{"compound": "intermetallic AcPt2Zn4", "space_group": "P42/mnm", "method": "r2SCAN meta-GGA", "enthalpy of formation [eV atom⁻¹]": -0.7}
{"compound": "manganese titanium silicide Mn2TiSi", "space_group": "P4/mmm", "method": "r2SCAN meta-GGA", "imaginary dielectric function ε2 (interband only) at 0.5 eV": 38, "imaginary dielectric function ε2 (interband only) at 0.75 eV": 36, "imaginary dielectric function ε2 (interband only) at 1 eV": 29, "imaginary dielectric function ε2 (interband only) at 1.25 eV": 24, "imaginary dielectric function ε2 (interband only) at 1.5 eV": 23, "imaginary dielectric function ε2 (interband only) at 2 eV": 24}
{"compound": "lanthanum tin phosphide La6SnP4", "space_group": "Cmcm", "method": "r²SCAN+rVV10", "average QTAIM atomic volume of La [Å^3]": 25.2, "average QTAIM atomic volume of Sn [Å^3]": 48.0, "average QTAIM atomic volume of P [Å^3]": 32.7}
{"compound": "NbPt3", "space_group": "Pmmn", "system": "(001) surface, ending in 2 Pt over NbPt", "method": "r2SCAN meta-GGA", "half the trace of the surface stress tensor (tensile positive) [N/m]": 2.8}
{"compound": "Ba2Cu2TeSF2", "space_group": "P4mm", "method": "r2SCAN meta-GGA", "remark": "has imaginary modes; without LO-TO splitting", "highest phonon wavenumber at q = 0 (without LO–TO splitting) [cm-1]": 278}
{"compound": "intermetallic HfPdPtCu", "space_group": "I-4m2", "method": "r2SCAN meta-GGA", "11 component of the elastic stiffness tensor in Voigt notation [GPa]": 250, "12 component of the elastic stiffness tensor in Voigt notation [GPa]": 173, "13 component of the elastic stiffness tensor in Voigt notation [GPa]": 162, "33 component of the elastic stiffness tensor in Voigt notation [GPa]": 293, "44 component of the elastic stiffness tensor in Voigt notation [GPa]": 94.4, "66 component of the elastic stiffness tensor in Voigt notation [GPa]": 121}
{"compound": "c-indium oxide", "system": "titanium–hydrogen complex (Ti(In)–H(i))", "method": "HSE06 hybrid DFT", "magnetic moment (q = +2) [μB]": 0}
{"compound": "ilmenite NaBiO3", "space_group": "R-3", "method": "r²SCAN0", "enthalpy of formation [eV atom⁻¹]": -1.2}
{"compound": "intermetallic Y5Ir2Bi", "space_group": "I4/mcm", "method": "r2SCAN meta-GGA", "current spin polarisation (positive for majority spin) [%]": 0.00, "smallest principal plasma frequency [eV]": 2.11, "maximum directional plasma frequency ωp,max [eV]": 2.26, "electron mean free path–resistivity product λρ_0 [10⁻¹⁶ Ω m²]": 25.5, "minimum ρλ over the transport axes [10⁻¹⁶ Ω m²]": 25.0, "ρ × λ (worst-case axis) [10⁻¹⁶ Ω m²]": 26.8}
{"compound": "barium tetraphosphate", "space_group": "P-1", "system": "conduction-band electrons", "method": "HSE06 with spin–orbit coupling", "(PF/τ)_max (300 K) [×10¹⁰ W/(m K² s)]": 2.9, "(PF/τ)_max (600 K) [×10¹⁰ W/(m K² s)]": 7.9, "(PF/τ)_max (900 K) [×10¹⁰ W/(m K² s)]": 13}
{"compound": "rubidium iron sulfide RbFeS2", "space_group": "C2/c", "system": "temperature: 600 K", "method": "r²SCAN+rVV10", "median velocity of phonons carrying heat along the best-conducting direction [km s⁻¹]": 2.1, "median heat-carrier lifetime in the most thermally conductive direction [ps]": 0.94}
{"compound": "hafnium(IV) nitride", "space_group": "C2/m", "system": "temperature: 300 K", "method": "r2SCAN meta-GGA", "phonon thermal conductivity [W m-1 K-1]": 13, "isotope-pure lattice thermal conductivity (LTC) [W m-1 K-1]": 13, "lattice thermal conductivity at a crystallite size of 100 nm [W m-1 K-1]": 8.2, "phonon thermal diffusivity Dph [mm²/s]": 5.4, "heat capacity at constant volume (Cv) [MJ/(m³ K)]": 2.39, "heat-capacity-weighted anharmonic phonon linewidth as a percentage of frequency": 1.5}